Calculated properties

tetragonal Nb5Si2P (space group I4/mcm); r²SCAN; E_hull: 49 meV atom⁻¹; crystal binding energy relative to isolated atoms: 6.38 eV/atom; electronic density of states at the Fermi level N(EF): 0.52 per eV per atom; unenhanced Sommerfeld coefficient γ: 9.84 mJ/(mol K²); theoretical density: 7.24 g/cm^3
orthorhombic AuAgPd2 (space group Imma); r²SCAN; E_hull: 0.0 meV atom⁻¹; crystal binding energy relative to isolated atoms: 3.73 eV/atom; electronic density of states at the Fermi level N(EF): 0.48 per eV per atom; unenhanced Sommerfeld coefficient γ: 4.56 mJ/(mol K²); theoretical density: 13.38 g/cm^3; formation energy with SOC: -0.109 eV/atom
Sc5CoIr4 (space group P4/mmm); r²SCAN; E_hull: 15 meV atom⁻¹; crystal binding energy relative to isolated atoms: 6.30 eV/atom; electronic density of states at the Fermi level N(EF): 0.22 per eV per atom; unenhanced Sommerfeld coefficient γ: 5.2 mJ/(mol K²); theoretical density: 10.67 g/cm^3; formation energy with SOC: -0.952 eV/atom
tetragonal Al4Ga3CuCa2 (space group P-4m2); r²SCAN; E_hull: 47 meV atom⁻¹; crystal binding energy relative to isolated atoms: 3.46 eV/atom; electronic density of states at the Fermi level N(EF): 0.23 per eV per atom; unenhanced Sommerfeld coefficient γ: 5.5 mJ/(mol K²); theoretical density: 3.98 g/cm^3
tetragonal Al2Ag2Co (space group I4mm); PBEsol+DMFT; γel: 7.870 mJ/(mol K²)
monoclinic RuAg3I2Cl6 (space group C2/m); r2SCAN+rVV10; E_hull: 11 meV atom⁻¹; crystal binding energy relative to isolated atoms: 2.85 eV/atom; electronic density of states at the Fermi level N(EF): 0.40 per eV per atom; unenhanced Sommerfeld coefficient γ: 11.3 mJ/(mol K²); theoretical density: 4.93 g/cm^3; formation energy with SOC: -0.598 eV/atom
tetragonal Ga2Ag2Y (space group I4/mmm); r²SCAN; E_hull: 67 meV atom⁻¹; crystal binding energy relative to isolated atoms: 3.50 eV/atom; electronic density of states at the Fermi level N(EF): 0.45 per eV per atom; unenhanced Sommerfeld coefficient γ: 5.35 mJ/(mol K²); theoretical density: 7.54 g/cm^3
monoclinic GaCuCa (space group C2/m); r²SCAN; E_hull: 23 meV atom⁻¹; crystal binding energy relative to isolated atoms: 3.30 eV/atom; electronic density of states at the Fermi level N(EF): 0.43 per eV per atom; unenhanced Sommerfeld coefficient γ: 3.03 mJ/(mol K²); theoretical density: 4.91 g/cm^3
Ca2RhGe2 (space group P4/mbm); r²SCAN; E_hull: 92 meV atom⁻¹; crystal binding energy relative to isolated atoms: 4.18 eV/atom; electronic density of states at the Fermi level N(EF): 0.35 per eV per atom; unenhanced Sommerfeld coefficient γ: 4.10 mJ/(mol K²); theoretical density: 5.31 g/cm^3
Sc2Mg3AgAu2 (space group P-4m2); r²SCAN; E_hull: 56 meV atom⁻¹; crystal binding energy relative to isolated atoms: 3.36 eV/atom; electronic density of states at the Fermi level N(EF): 0.50 per eV per atom; unenhanced Sommerfeld coefficient γ: 9.36 mJ/(mol K²); theoretical density: 7.31 g/cm^3; formation energy with SOC: -0.515 eV/atom
orthorhombic Fe2LaSi2N (space group Cmmm); PBEsol+DMFT (remark: not the ground state); γel: 42.990 mJ/(mol K²)
orthorhombic Fe6TaHf5 (space group Cmmm); r²SCAN; E_hull: 73 meV atom⁻¹; crystal binding energy relative to isolated atoms: 5.77 eV/atom; electronic density of states at the Fermi level N(EF): 0.34 per eV per atom; unenhanced Sommerfeld coefficient γ: 9.7 mJ/(mol K²); theoretical density: 12.8 g/cm^3; formation energy with SOC: -0.133 eV/atom
Lu2Ir3Si5 (space group Ibam); r²SCAN; E_hull: 0.0 meV atom⁻¹; crystal binding energy relative to isolated atoms: 6.32 eV/atom; electronic density of states at the Fermi level N(EF): 0.31 per eV per atom; unenhanced Sommerfeld coefficient γ: 7.2 mJ/(mol K²); theoretical density: 10.99 g/cm^3; formation energy with SOC: -0.977 eV/atom
AuCu3-type Bi3La; r2SCAN+rVV10; E_hull: 28 meV atom⁻¹; crystal binding energy relative to isolated atoms: 3.60 eV/atom; electronic density of states at the Fermi level N(EF): 0.54 per eV per atom; unenhanced Sommerfeld coefficient γ: 5.12 mJ/(mol K²); theoretical density: 10.32 g/cm^3; formation energy with SOC: -0.623 eV/atom
rhombohedral TlBS2 (space group R-3m); r²SCAN; lattice vibrational entropy at 50 K: 27.6 J/(mol K); lattice vibrational entropy at 100 K: 53.6 J/(mol K); lattice vibrational entropy at 200 K: 93.2 J/(mol K); lattice vibrational entropy at 298 K: 122.8 J/(mol K); lattice vibrational entropy at 600 K: 184.4 J/(mol K); lattice vibrational entropy at 1000 K: 233.2 J/(mol K)
monoclinic Zr8CO3 (space group C2/m); r²SCAN; E_hull: 68 meV atom⁻¹; crystal binding energy relative to isolated atoms: 6.76 eV/atom; electronic density of states at the Fermi level N(EF): 0.59 per eV per atom; unenhanced Sommerfeld coefficient γ: 16.7 mJ/(mol K²); theoretical density: 6.67 g/cm^3